{"formula": "Ta4W", "sg": "R-3m", "case": "-4.5% uniaxial strain along [11-20], other dimensions held", "xc": "EAM (force field)", "remark": "without LO-TO splitting", "highest Γ-point phonon frequency [cm⁻¹]": 179}
{"formula": "Cs2HgO2", "sg": "#139", "xc": "r2SCAN+rVV10", "hydrostatic pressure coefficient of the energy gap [meV/GPa]": -75.6, "computed dE_g/d ln V [eV]": 2.06, "computed dE_g^dir/d ln V [eV]": 1.58, "bulk modulus under hydrostatic loading [GPa]": 27.2}
{"formula": "Na2ScBiS4", "sg": "#10", "xc": "GGA-PBEsol", "remark": "doubtful", "electron band mass [m_e]": 0.86}
{"formula": "Ba2Au4Ge3Si", "sg": "#115", "xc": "r²SCAN", "D(E_F) with spin-orbit interaction [per eV per atom]": 0.42}
{"formula": "La6Ge2Bi3Te", "sg": "#12", "xc": "r2SCAN+rVV10", "density of states at the Fermi level [per eV per atom]": 0.49}
{"formula": "TlErTe2", "sg": "#166", "xc": "r2SCAN+rVV10 shifted to the HSE06 gap", "remark": "4f levels left out", "computed optical absorption onset relative to E_g [eV]": 1.58, "direct absorption edge (α = 10 μm⁻¹) [eV]": 3.04, "direct absorption coefficient at 589 nm [per μm]": 0.00, "limiting efficiency of a 0.5-micrometre-thick solar cell based on the direct absorption spectrum [%]": 3.6}
{"formula": "Ta11Ru", "sg": "#71", "xc": "r²SCAN", "CIELAB lightness L*": 78, "CIE a*": 1, "color parameter b*": 2, "chroma in the CIE L*a*b* colour space": 2}
{"formula": "TiMn2", "sg": "#194", "case": "double counting: fixed, bands: pbesol, kelvin: 600", "xc": "PBEsol+DMFT at 600 K with a fixed double counting, paramagnetic", "DMFT spectral gap in the paramagnetic state [eV]": 0.0, "DFT+DMFT mass enhancement factor": 1.45, "γ per formula unit (DMFT) [mJ/(mol K²)]": 13.4, "largest persistent on-site moment along one axis in the paramagnetic DMFT solution [Bohr magnetons]": 0.51, "max. local √⟨m_z²⟩ (DMFT) [Bohr magnetons]": 2.06}
{"formula": "Hf2P", "sg": "#58", "xc": "r²SCAN", "N_5d(E_F) of Hf in states/(eV·Hf atom)": 0.68, "N_3p(E_F) of P in states/(eV·P atom)": 0.067}
{"formula": "ScMoGe", "sg": "Pnma", "xc": "r²SCAN", "magnitude of the Mo quadrupole coupling constant [MHz]": 2.73, "highest pure quadrupole resonance frequency of molybdenum [MHz]": 0.746, "electric field gradient (EFG) V_zz at germanium nuclei [×10²¹ V/m²]": -4.39, "η of the EFG at Ge": 0.15, "magnitude of the Ge quadrupole coupling constant [MHz]": 20.8, "highest pure quadrupole resonance frequency of germanium [MHz]": 3.46}
{"formula": "BiCuO2", "sg": "P21/m", "xc": "r2SCAN+rVV10", "vibrational free energy at 50 K [meV per atom]": 49, "vibrational free energy at 100 K [meV per atom]": 46, "vibrational free energy at 200 K [meV per atom]": 30, "vibrational free energy at 298 K [meV per atom]": 6, "vibrational free energy at 600 K [meV per atom]": -109, "vibrational free energy at 1000 K [meV per atom]": -318}
{"formula": "Ba5Ta4O15", "sg": "P-3m1", "xc": "r²SCAN", "E(VB) − E(VB−1) [eV]": 0.01}
{"formula": "In3GaN2Sb2", "sg": "#12", "xc": "LDA", "cell volume per atom [Å³/atom]": 19.3}
{"formula": "LiLuSeTe", "sg": "#156", "xc": "GGA-PBEsol", "bulk modulus K [GPa]": 38}
{"formula": "Rh2CoAl", "sg": "#225", "xc": "r²SCAN", "cohesive energy (E_coh) [eV per atom]": 5.34, "crystallographic density D_x [g/cc]": 9.32}
{"formula": "NpSbTe", "sg": "P4/nmm", "xc": "HSE", "average DOS within approximately ±0.2 eV of the Fermi level [states/eV per atom]": 0.159, "spin polarisation of the electronic states near the Fermi level [%]": 41.84, "largest local spin magnetic moment μ_spin [Bohr magnetons]": 3.822}
{"formula": "ordered Hf0.25Zr0.75Zn2", "sg": "#156", "xc": "r²SCAN", "remark": "metallic, and in good metals electrons carry most of the heat", "Pugh's ductility index (B/G)": 1.61, "longitudinal sound velocity v_L [km/s]": 5.08, "shear-wave speed c_s [km/s]": 2.96, "v_m [km/s]": 3.28, "Debye characteristic temperature [K]": 384, "κ_ph,min [W/(m·K)]": 0.95}
{"formula": "CdZn3O4", "sg": "Pmn21", "case": "F on O's site, site 2a at 0 0.8 0.13", "xc": "r2SCAN with HSE06 band edges", "remark": "further charges may be stable", "(+/0) donor level above the valence band [eV]": 1.96, "(+/0) donor level below the conduction band [eV]": 0.02}
{"formula": "CaMgCuGa", "sg": "C2/m", "xc": "r²SCAN", "C11 [GPa]": 71.5, "C12 [GPa]": 30.5, "C13 [GPa]": 47.8, "C22 [GPa]": 98.2, "C23 [GPa]": 23.0, "C33 [GPa]": 72.6}
{"formula": "SrMgSn", "sg": "Pnma", "xc": "r²SCAN", "electric field gradient (EFG) V_zz at strontium nuclei [×10²¹ V/m²]": 2.58, "η of the EFG at Sr": 0.20, "magnitude of the Sr quadrupole coupling constant [MHz]": 19.0, "highest pure quadrupole resonance frequency of strontium [MHz]": 3.16, "electric field gradient (EFG) V_zz at magnesium nuclei [×10²¹ V/m²]": 0.51, "η of the EFG at Mg": 0.17}
{"formula": "Ag2PtI3Br", "sg": "#38", "xc": "PET-OMat-S (machine-learned potential)", "ΔH_f [eV per atom]": -0.22}
{"formula": "Ba2Ru3O9(OH)", "sg": "P212121", "xc": "r²SCAN", "magnetic moment per atom [μB per atom]": 0.19}
{"formula": "TaP2", "sg": "#12", "xc": "r²SCAN", "cell volume per atom [Å³/atom]": 15.9}
{"formula": "rhombohedral ZrCl2(0001)/tetragonal Sm2O2Te(101) heterointerface", "xc": "r2SCAN+rVV10 with HSE06 band edges", "remark": "4f levels left out", "valence band lineup (ZrCl2 measured from Sm2O2Te) [eV]": -0.76, "conduction band lineup (ZrCl2 measured from Sm2O2Te) [eV]": -1.41}